Calculated properties

When Sc2TeS (R3m) (+1% biaxial strain in the (11-20) plane) is calculated with vdW-DF (remark: doubtful: the average over energy may be far from the value at the Fermi level itself, and can even change the other way), the density of states N(E) averaged over approximately EF ± 0.2 eV is 0.299 states/eV per atom.

When RuRh4Ti5 (P4/mmm, No. 123) is calculated with PBEsol+SOC, the density of states N(E) averaged over approximately EF ± 0.2 eV is 1.197 states/eV per atom.

We ran GGA-PBEsol on a (11-20)-oriented slab of HgBiAs (ca. 8 Å thick, outermost mercury exchanged for indium) and found that its density of states N(E) averaged over approximately EF ± 0.2 eV is 0.250 states/eV per atom.

When HfNbN2 (P-3m1, No. 164) is calculated with optB88-vdW, the density of states N(E) averaged over approximately EF ± 0.2 eV is 0.297 states/eV per atom.

When TiNb3CN3 (R3m, No. 160) is calculated with rev-vdW-DF2, the density of states N(E) averaged over approximately EF ± 0.2 eV is 0.359 states/eV per atom.

We ran r²SCAN on Hf4InGaN2 (P-6m2, No. 187) and found that its density of states N(E) averaged over approximately EF ± 0.2 eV is 0.284 states/eV per atom.

We ran LDA on Li7Cu (Fmmm, No. 69) and found that its density of states N(E) averaged over approximately EF ± 0.2 eV is 0.451 states/eV per atom.

When HfTiSe3Te (P3m1, No. 156) is calculated with rVV10, the density of states N(E) averaged over approximately EF ± 0.2 eV is 0.372 states/eV per atom, the Hill-averaged shear modulus GH is 20.33 GPa, the E_VRH is 50.68 GPa, the elastic stiffness c11 is 86.62 GPa, the elastic stiffness c12 is 19.56 GPa and the elastic stiffness c13 is 15.33 GPa.

We ran r2SCAN+SOC on V2WGe2Si4 (C222) and found that its density of states N(E) averaged over approximately EF ± 0.2 eV is 0.403 states/eV per atom.

When L10 TiRh is calculated with GW (G0W0@PBEsol), the density of states N(E) averaged over approximately EF ± 0.2 eV is 1.058 states/eV per atom and the average band velocity magnitude at EF is 3.734 10⁵ m/s.

When Sc2N (P6_3mc, No. 186) (+2.4% (11-20) biaxial strain) is calculated with r²SCAN, the density of states N(E) averaged over approximately EF ± 0.2 eV is 0.751 states/eV per atom, the elastic strain energy is 12.86 meV/atom and the mean biaxial stress (tension positive) is 5.093 GPa.

When Zr2CrFe3 (R-3m) is calculated with r²SCAN (remark: not the ground state; doubtful), the density of states N(E) averaged over approximately EF ± 0.2 eV is 0.945 states/eV per atom, the spin polarization P close to the Fermi level is -0.72 % and the maximum spin magnetic moment on a single atom is 2.505 μ_B.

When Ti3In (Pmmn, No. 59) is calculated with vdW-DF, the density of states N(E) averaged over approximately EF ± 0.2 eV is 0.943 states/eV per atom.

When La2Ir2Ni (Immm, No. 71) (+1.5% (001) biaxial strain) is calculated with v2-sregTM, the density of states N(E) averaged over approximately EF ± 0.2 eV is 0.508 states/eV per atom.

When β-cobalt monoaluminide is calculated with LDA, the density of states N(E) averaged over approximately EF ± 0.2 eV is 0.464 states/eV per atom, the average band velocity magnitude at EF is 3.228 10⁵ m/s and the ΔE (vs. P213 phase) is -178.3 meV/atom.

When GdNiO2 (P4/mmm) (at 4 GPa) is calculated with HSE, the density of states N(E) averaged over approximately EF ± 0.2 eV is 0.077 states/eV per atom, the spin polarization P close to the Fermi level is 78.71 % and the maximum spin magnetic moment on a single atom is 6.978 μ_B.